DFT results

According to r2SCAN, InRh3 (I4/mmm, no. 139) has an unscreened free-carrier plasma energy ħω_p of 2.84 eV, an energy of the lowest plasmon mode of 21.04 eV, a plasmonic quality factor −ε1/ε2 at 633 nm of 0.28, a solar absorptance at zero transmittance of 31 %, a visible light transmission (VLT) through a 10 nm film of 13 % and a width of the energy range where the principal components of Re ε differ in sign of 0.00 eV.